Computed values

1. Lu6IrO12 (R-3): r2SCAN meta-GGA highest mode slope 4.3 cm-1/GPa, highest mode Gruneisen parameter 0.99, least Gruneisen parameter of modes from 50 cm-1 0.86, bulk modulus 165 GPa
2. Gd5Pb3 (P6_3/mcm): r2SCAN meta-GGA highest mode slope 3.9 cm-1/GPa, highest mode Gruneisen parameter 1.50, least Gruneisen parameter of modes from 50 cm-1 0.8, bulk modulus 56 GPa
3. Cs3Ga2F9 (P63/mmc): r2SCAN meta-GGA highest mode slope 6.9 cm-1/GPa, highest mode Gruneisen parameter 0.29, least Gruneisen parameter of modes from 50 cm-1 -0.19, bulk modulus 25 GPa
4. Ag2O8Sr5 (I4/mmm): r2SCAN meta-GGA highest mode slope 5.6 cm-1/GPa, highest mode Gruneisen parameter 0.99, least Gruneisen parameter of modes from 50 cm-1 0.5, bulk modulus 99 GPa